| Formula | Symmetry | Case | Method | Remark | Result |
|---|---|---|---|---|---|
| Ga2SrTe2Se2 | No. 66 | - | r²SCAN+rVV10 | - | net magnetization 0.00 μB/atom |
| Ga3Pt2Mg4 | No. 12 | - | r2SCAN | - | rigidity modulus 42.2 GPa; Young's modulus 108 GPa; Poisson's ratio 0.28; mass density 7.23 g/cm³; bulk modulus of elasticity 78.6 GPa; universal elastic anisotropy index 0.80 |
| AuNa3Se2 | No. 167 | - | WC | - | lowest zone-centre optic mode frequency (negative when imaginary) 50.65 cm⁻¹ |
| Na2Ge3P3 | C2/m | at 300 K | r2SCAN | - | median velocity of phonons carrying heat along the worst-conducting direction 0.98 km s⁻¹; median relaxation time τ of the heat carriers in the most thermally resistive direction 6.5 ps |
| Ti4Li4Na2Te9 | No. 156 | double counting: fixed, bands: r2scan, kelvin: 600 | r²SCAN+DMFT at 600 K with a fixed double counting | - | DMFT magnetic-ion character of the band-edge states (lesser of the two edge values, 0 if there is no gap or a broad band defines it) 0.00 % |
| TiSrGeO5 | No. 14 | calculated at 600 K | r2SCAN | - | lattice thermal conductivity κL of an individual 100 nm crystallite along the a axis 2.3 W m-1 K-1; grain-interior phonon thermal conductivity parallel to b at 100 nm grain size 2.0 W m-1 K-1; lattice thermal conductivity κL of an individual 100 nm crystallite along the c axis 2.1 W m-1 K-1 |
| Bi2GaLa7N2 | No. 139 | (103)-oriented surface, terminated by a half-occupied layer of La over Bi | r²SCAN+rVV10 | - | electron work function 3.01 eV |
| Mg3Cr2Si3O12 | Ia-3d | - | r²SCAN+U | - | Pugh's ratio B/G 2.39; longitudinal wave velocity 8.15 km s⁻¹; transverse acoustic velocity 4.22 km s⁻¹; average acoustic velocity 4.73 km s⁻¹; Debye temperature 658 K; minimum phonon thermal conductivity 2.0 W m-1 K-1 |
| Al16Fe3Pu4 | No. 123 | - | r2SCAN | - | saturation magnetisation μ_0M_s 0.037 T; spin polarisation at the Fermi level -7 % |
| MoCeO4Cl | No. 14 | - | r²SCAN+U | - | cerium 5d occupation number per atom 1.1; DOS-weighted average of E − E_VBM over occupied Ce 5d states -4.66 eV; cerium 4f occupation number per atom 1.2; DOS-weighted average of E − E_VBM over occupied Ce 4f states -0.27 eV; molybdenum 4d occupation number per atom 3.3; DOS-weighted average of E − E_VBM over occupied Mo 4d states -6.14 eV |
| BiTl8 | No. 139 | - | r2SCAN | - | (ρλ)_max (worst transport axis) 17.3 ×10⁻¹⁶ Ω m² |
| GaCoTeO6 | No. 102 | calculated at 300 K | r²SCAN+U | - | 100 × F_cubic/F_harmonic at classical thermal displacements 12; four-phonon scattering as a percentage of all scattering of heat-carrying phonons 3; percentage contribution of tunneling to thermal conductivity 1 |
| Ti7TaC8 | Fm-3m | - | r2SCAN | - | closest Ti–C contact distance 2.16 Å; closest Ta–C contact distance 2.18 Å |
| Tl3Ac2ScSe6 | C2/m | - | r²SCAN+rVV10 | - | average partial charge on thallium by Bader partitioning 0.55 e; average partial charge on scandium by Bader partitioning 1.82 e; average partial charge on actinium by Bader partitioning 1.98 e; average partial charge on selenium by Bader partitioning -1.24 e |
| GaPdY | No. 189 | - | r2SCAN | - | average partial charge on yttrium by Bader partitioning 1.69 e; average partial charge on palladium by Bader partitioning -1.42 e; average partial charge on gallium by Bader partitioning -0.27 e |
| non-crystalline (In2O3)0.412(Ga2O3)0.269(MgO)0.202(ZnO)0.118 | - | - | r²SCAN+rVV10 | a learned potential made the glass; this method failed its lab check; its conductivities tend to be low | Allen-Feldman thermal conductivity at 300 K 0.804 W m-1 K-1; thermal diffusivity at 300 K 0.313 mm²/s |